Calculated properties

Ca2 Gd1 O6 Sb1 in Pc
functional: r2SCAN meta-GGA
ΔE_hull: 0.0 meV per atom
cohesive energy Ec: 5.68 eV per atom
crystallographic density Dx: 5.74 g/cm³
ΔEf with SOC: -2.902 eV per atom

Co1 Ge1 Mg1 O4 in Imma
functional: r²SCAN+U
ΔE_hull: 38 meV per atom
crystallographic density Dx: 4.98 g/cm³

RbHg2BSe4 in I222
functional: r²SCAN+rVV10
ΔE_hull: 26 meV per atom
cohesive energy Ec: 2.92 eV per atom
crystallographic density Dx: 6.36 g/cm³
ΔEf with SOC: -0.498 eV per atom

B4 Gd1 O12 Sc3 in P-1
functional: r2SCAN meta-GGA
ΔE_hull: 19 meV per atom
cohesive energy Ec: 7.01 eV per atom
crystallographic density Dx: 4.13 g/cm³

Rb2NpBr2Cl4 in I4/mmm
functional: r²SCAN+rVV10
ΔE_hull: 7 meV per atom
cohesive energy Ec: 3.82 eV per atom
crystallographic density Dx: 4.11 g/cm³
ΔEf with SOC: -2.172 eV per atom

Ba3 S7 Sb2 in C2/c
functional: r²SCAN+rVV10
ΔE_hull: 0.0 meV per atom
cohesive energy Ec: 4.28 eV per atom
crystallographic density Dx: 4.21 g/cm³
ΔEf with SOC: -1.461 eV per atom

Cd1 Cl1 H1 O1 in P63mc
functional: r²SCAN+rVV10
ΔE_hull: 0.0 meV per atom
cohesive energy Ec: 3.29 eV per atom
crystallographic density Dx: 4.65 g/cm³

(H5O2)2(SO4) in P-421c
functional: r²SCAN+rVV10
ΔE_hull: 0.0 meV per atom
cohesive energy Ec: 3.74 eV per atom
crystallographic density Dx: 1.68 g/cm³

NaAg2SnF8 in P2/m
functional: r²SCAN+rVV10
ΔE_hull: 51 meV per atom
cohesive energy Ec: 3.68 eV per atom
crystallographic density Dx: 4.82 g/cm³
ΔEf with SOC: -2.177 eV per atom

Cs2 O7 Rb2 V2 in C2/m
functional: r2SCAN meta-GGA
ΔE_hull: 0.0 meV per atom
cohesive energy Ec: 4.94 eV per atom
crystallographic density Dx: 4.08 g/cm³

MnIn2SnO6 in R-3
functional: r²SCAN+U
ΔE_hull: 89 meV per atom
crystallographic density Dx: 6.35 g/cm³
ΔEf with SOC: -1.868 eV per atom

C5H3AgBrNO3S in C2/c
functional: r²SCAN+rVV10
ΔE_hull: 323 meV per atom
cohesive energy Ec: 4.74 eV per atom
crystallographic density Dx: 3.14 g/cm³

Bi1 F8 Na1 Zn2 in Cmmm
functional: r2SCAN meta-GGA
ΔE_hull: 69 meV per atom
cohesive energy Ec: 3.72 eV per atom
crystallographic density Dx: 5.16 g/cm³
ΔEf with SOC: -2.558 eV per atom

As3 Hf1 Na5 in P21/c
functional: r2SCAN meta-GGA
ΔE_hull: 0.0 meV per atom
cohesive energy Ec: 3.01 eV per atom
crystallographic density Dx: 3.94 g/cm³
ΔEf with SOC: -0.751 eV per atom

Al1 Ga1 Te3 in Cc
functional: r²SCAN+rVV10
ΔE_hull: 2 meV per atom
cohesive energy Ec: 3.31 eV per atom
crystallographic density Dx: 5.07 g/cm³
ΔEf with SOC: -0.444 eV per atom

Na2MnNp2S6 in C2/m
functional: r2SCAN meta-GGA
ΔE_hull: 41 meV per atom
cohesive energy Ec: 4.52 eV per atom
crystallographic density Dx: 4.80 g/cm³
ΔEf with SOC: -1.626 eV per atom

Cs1 K1 Np2 O7 in P4/mmm
functional: r2SCAN meta-GGA
ΔE_hull: 28 meV per atom
cohesive energy Ec: 5.58 eV per atom
crystallographic density Dx: 6.54 g/cm³
ΔEf with SOC: -2.886 eV per atom

C9H12N4O in P-1
functional: r²SCAN+rVV10
ΔE_hull: 203 meV per atom
cohesive energy Ec: 4.71 eV per atom
crystallographic density Dx: 1.44 g/cm³

Ba3 K1 Np1 S6 in R-3c
functional: r²SCAN+rVV10
ΔE_hull: 1 meV per atom
cohesive energy Ec: 4.91 eV per atom
crystallographic density Dx: 4.61 g/cm³
ΔEf with SOC: -2.086 eV per atom

Rb2 Sb3 in Fmmm
functional: r²SCAN+rVV10
ΔE_hull: 13 meV per atom
cohesive energy Ec: 2.46 eV per atom
crystallographic density Dx: 4.29 g/cm³
ΔEf with SOC: -0.460 eV per atom

Ge1 I4 Mn1 in C2/m
functional: r²SCAN+U+rVV10
ΔE_hull: 1 meV per atom
crystallographic density Dx: 5.05 g/cm³
ΔEf with SOC: -0.560 eV per atom

Pb1 Sn1 Te2 in R-3m
functional: r²SCAN+rVV10
ΔE_hull: 5 meV per atom
cohesive energy Ec: 3.28 eV per atom
crystallographic density Dx: 7.32 g/cm³
ΔEf with SOC: -0.332 eV per atom

Nd1 O6 Rb3 Tm2 in C2/m
functional: r2SCAN meta-GGA
remark: 4f levels left out
ΔE_hull: 11 meV per atom
crystallographic density Dx: 6.72 g/cm³

C11H9BrO4 in P21
functional: r²SCAN+rVV10
ΔE_hull: 308 meV per atom
cohesive energy Ec: 5.00 eV per atom
crystallographic density Dx: 1.92 g/cm³